Pt$_2$CuAl (Cmmm)
functional: GAM
volume of the conventional unit cell (8 atoms): 114.2 Å³

SrSnZnSb$_2$ (Cmc2$_1$)
functional: r2SCAN
volume of the conventional unit cell: 598.5 Å³
number of formula units Z: 4
volume per atom: 29.92 Å³

GaBP$_2$ (Ima2)
functional: PET-MAD-S 1.6 (machine-learned potential)
volume of the conventional unit cell (Z = 8): 502.7 Å³

YAuAgAl (Imm2)
functional: PET-OMat-S (machine-learned potential)
volume of the conventional unit cell (Z = 2): 158.0 Å³

BaDyCuTe3 (Cmcm)
functional: r²SCAN+rVV10
volume of the conventional unit cell: 737.3 Å³
number of atoms in the cell: 24

SrBiFeO$_4$ (P2$_1$/m)
functional: r²SCAN+U
volume of the conventional unit cell: 236.9 Å³
number of atoms in the cell: 14

body-centered cubic niobium
functional: r2SCAN
volume of the conventional unit cell: 36.01 Å³
number of atoms in the cell: 2
volume per atom: 18.01 Å³

MoFeIr$_2$ (P4/mmm)
functional: r2SCAN
volume of the conventional unit cell: 53.93 Å³
number of atoms in the cell: 4
volume per atom: 13.48 Å³

CaBiFeO$_5$ (P2$_1$/c)
functional: r²SCAN+U
volume of the conventional unit cell: 490.9 Å³
number of atoms in the cell: 32
volume per atom: 15.34 Å³

TiMoSi4 (P2/c)
functional: PBEsol
volume of the conventional unit cell: 162.5 Å³
number of atoms in the cell: 12

TaO(AsO$_4$) (C2)
functional: r2SCAN
volume of the conventional unit cell (28 atoms): 346.6 Å³
volume per atom: 12.38 Å³

Sc$_4$Pt$_4$Bi$_3$Sb (P-43m)
functional: BEEF-vdW
volume of the conventional unit cell (Z = 1): 279.0 Å³

Ba2Ga3SnH3 (P3m1)
functional: PBE
volume of the conventional unit cell: 187.2 Å³
number of formula units Z: 1
volume per atom: 20.80 Å³

rock-salt ThC (Fm-3m)
functional: vdW-DF2
volume of the conventional unit cell: 164.0 Å³
number of formula units Z: 4
volume per atom: 20.50 Å³

LuS$_2$ (P4/nmm)
functional: PBEsol
volume of the conventional unit cell: 108.4 Å³
number of atoms in the cell: 6

Ni$_2$CoCuSn$_4$ (P-3m1)
functional: SevenNet-l3i5 (machine-learned potential)
volume of the conventional unit cell (8 atoms): 141.7 Å³
volume per atom: 17.71 Å³

HfZn$_3$AlGa$_2$ (P1)
functional: PET-MAD-S 1.6 (machine-learned potential)
volume of the conventional unit cell (14 atoms): 249.4 Å³

La$_2$Ni$_2$Pd$_4$B (I4/mmm)
functional: MACE-MPA-0 (machine-learned potential)
volume of the conventional unit cell: 304.3 Å³
number of formula units Z: 2

TaRh$_6$Ir (P4/mmm)
functional: r2SCAN
volume of the conventional unit cell (8 atoms): 113.4 Å³

BaNbO$_2$N (P3$_1$21)
functional: PBE
volume of the conventional unit cell (15 atoms): 214.7 Å³
volume per atom: 14.31 Å³

ZnPb$_4$Se$_4$Te (I4mm)
functional: PET-OMat-S (machine-learned potential)
volume of the conventional unit cell (20 atoms): 596.8 Å³
volume per atom: 29.84 Å³

Ca$_3$Ta$_2$O$_8$ (C2/m)
functional: PET-OMat-S+D3(BJ) (machine-learned potential)
volume of the conventional unit cell: 381.5 Å³
number of formula units Z: 2

WO3 (P4/nmm)
functional: PBEsol
volume of the conventional unit cell: 111.5 Å³
number of atoms in the cell: 8

Sc3SnO (Pm-3m)
functional: r2SCAN
volume of the conventional unit cell: 87.72 Å³
number of atoms in the cell: 5